First-principles data

According to hybrid DFT (HSE06), As on Si's site in amorphous ZrSiO4 (remark: this method failed its lab check; a learned potential made the glass) has a standard deviation over sites of the transition level above valence band (+1/0) of 0.30 eV, a standard deviation over sites of the transition level above valence band (0/-1) of 0.33 eV and a standard deviation over sites of the transition level above valence band (+1/-1) of 0.26 eV.
According to hybrid DFT (HSE06), tellurium replacing aluminum (Te$_\text{Al}$) in a-LaAlO$_3$ (remark: this method failed its lab check; a learned potential made the glass) has a standard deviation over sites of the transition level above valence band (+3/+2) of 0.77 eV, a standard deviation over sites of the transition level above valence band (+2/+1) of 0.23 eV, a standard deviation over sites of the transition level above valence band (+1/0) of 0.24 eV and a standard deviation over sites of the transition level above valence band (+3/+1) of 0.41 eV.